Simulation summary

PBEsol+SOC run on HfZr5 in P6/mmm finished: plasma frequency along the a axis = 3.9 eV, c-axis plasma frequency = 4.0 eV
r²SCAN run on ZrCu2P2 in P-3m1 finished: ħω_p = 2.7 eV, root-mean-square Fermi velocity = 0.63 ×10⁶ m/s, ω_log = 21 meV, Allen–Dynes root-mean-square phonon frequency ω2 = 27 meV, product λ⟨ω²⟩ of electron-phonon coupling strength and mean-square phonon energy = 94 meV², energy below which phonons contribute 50% of the EPC constant λ = 18 meV